Formula; Space group; Functional; Refractive index at long wavelengths; Electronic permittivity; Refractive index at 589 nm; Birefringence at long wavelengths; Birefringence at 589 nm; Abbe number
orthorhombic BaCuF5; Imma; r2SCAN shifted to the HSE06 gap; 1.65; 2.73; 1.70; 0.106; 0.140; 16
triclinic BaMnP2O7; P-1; r2SCAN+U shifted to the HSE06 gap; 1.68; 2.82; 1.69; 0.017; 0.018; 69